Computed values

Ga$_4$CuRh$_5$ in P4/mmm | r2SCAN | imaginary part of the interband dielectric function at 0.5 eV 39 | imaginary part of the interband dielectric function at 0.75 eV 30 | imaginary part of the interband dielectric function at 1 eV 25 | imaginary part of the interband dielectric function at 1.25 eV 26 | imaginary part of the interband dielectric function at 1.5 eV 23 | imaginary part of the interband dielectric function at 2 eV 18
Ga$_2$AuPtLa in P4/nmm | r2SCAN | imaginary part of the interband dielectric function at 3 eV 8.8 | imaginary part of the interband dielectric function at 5 eV 8.3
AuMg$_4$Y in P$\bar{6}$2m | r2SCAN | imaginary part of the interband dielectric function at 0.5 eV 85 | imaginary part of the interband dielectric function at 0.75 eV 74 | imaginary part of the interband dielectric function at 1 eV 39 | imaginary part of the interband dielectric function at 1.25 eV 28 | imaginary part of the interband dielectric function at 1.5 eV 23 | imaginary part of the interband dielectric function at 2 eV 18
ZnCu$_3$Ca$_2$As$_4$ in P$\bar{4}$m2 | r2SCAN | imaginary part of the interband dielectric function at 3 eV 16 | imaginary part of the interband dielectric function at 5 eV 8.6
PtPd$_2$Mg$_3$Y$_3$ in P$\bar{6}$2m | r2SCAN | imaginary part of the interband dielectric function at 0.5 eV 95 | imaginary part of the interband dielectric function at 0.75 eV 55 | imaginary part of the interband dielectric function at 1 eV 38 | imaginary part of the interband dielectric function at 1.25 eV 23 | imaginary part of the interband dielectric function at 1.5 eV 18 | imaginary part of the interband dielectric function at 2 eV 14
Rh$_6$YSi$_4$ in P$\bar{6}$m2 | r2SCAN | imaginary part of the interband dielectric function at 0.5 eV 26 | imaginary part of the interband dielectric function at 0.75 eV 35 | imaginary part of the interband dielectric function at 1 eV 30 | imaginary part of the interband dielectric function at 1.25 eV 28 | imaginary part of the interband dielectric function at 1.5 eV 26 | imaginary part of the interband dielectric function at 2 eV 22
ScPt6Cu5 in P2/m | r2SCAN | imaginary part of the interband dielectric function at 0.5 eV 96 | imaginary part of the interband dielectric function at 0.75 eV 55 | imaginary part of the interband dielectric function at 1 eV 37 | imaginary part of the interband dielectric function at 1.25 eV 32 | imaginary part of the interband dielectric function at 1.5 eV 27 | imaginary part of the interband dielectric function at 2 eV 18
ordered Hf$_{0.75}$Zr$_{0.25}$Pt in Pm | r2SCAN | imaginary part of the interband dielectric function at 3 eV 12 | imaginary part of the interband dielectric function at 5 eV 12
GaAuMgCa in Cmc2$_1$ | r2SCAN | imaginary part of the interband dielectric function at 3 eV 12 | imaginary part of the interband dielectric function at 5 eV 3.3
Zn$_3$Ca$_4$ in R$\bar{3}$m | r2SCAN | imaginary part of the interband dielectric function at 3 eV 5.2 | imaginary part of the interband dielectric function at 5 eV 3.3
CaAu2Al5 in Immm | r2SCAN | imaginary part of the interband dielectric function at 0.5 eV 21 | imaginary part of the interband dielectric function at 0.75 eV 17 | imaginary part of the interband dielectric function at 1 eV 17 | imaginary part of the interband dielectric function at 1.25 eV 20 | imaginary part of the interband dielectric function at 1.5 eV 26 | imaginary part of the interband dielectric function at 2 eV 29
Ni$_{12}$Zr$_2$P$_7$ in P$\bar{6}$ | r2SCAN | imaginary part of the interband dielectric function at 3 eV 13 | imaginary part of the interband dielectric function at 5 eV 7.9